Calculated properties

## Ti2Mn2RhIrSi2 in P-4m2
DFT-r2SCAN results
average Bader charge of Ti: 1.42 e
average Bader charge of Mn: -0.06 e
average Bader charge of Rh: -1.29 e
average Bader charge of Ir: -1.80 e
average Bader charge of Si: 0.19 e

## CeMn2Ge4O12 in P4/nbm
r2SCAN+U results
average Bader charge of Ce: 2.53 e
average Bader charge of Mn: 1.59 e
average Bader charge of Ge: 2.48 e
average Bader charge of O: -1.30 e